First-principles data

1. Bi4Mg2Sr3 (C2/m): r2SCAN+rVV10 d_NN(Mg–Bi) 2.91 Å, d_NN(Sr–Bi) 3.41 Å